Calculated properties

r2SCAN+U run on MnCoLaSr2O7 (space group Cm, #8) finished: ΔHf = -2.63 eV per atom
r2SCAN meta-GGA run on SrYAu2Zn2 (space group P-3m1) finished: ΔHf = -0.68 eV per atom
r2SCAN+rVV10 run on Sn2BaS2 (space group P-3m1, #164) finished: ΔHf = -1.13 eV per atom
r2SCAN meta-GGA run on V6SnAs (space group Pm-3) finished: ΔHf = -0.30 eV per atom
r2SCAN+rVV10 run on AlSr3LiSb2Se2 (space group P21/c, #14) finished: ΔHf = -1.51 eV per atom
DFT (PBEsol) run on LiK2Rb3Sb2 (space group R-3m, #166) finished: ΔHf = -0.43 eV per atom
r2SCAN meta-GGA run on GaCu4Ni (space group C2/m, #12) finished: ΔHf = -0.09 eV per atom
HSE06+D3 run on SbTe7S16 (space group R-3m, #166) finished: ΔHf = 0.12 eV per atom